DFT results

We ran r2SCAN on tetragonal BaCdSb2 (I4/mmm, No. 139) and found that its volume of the conventional unit cell (Z = 4) is 519.7 Å³.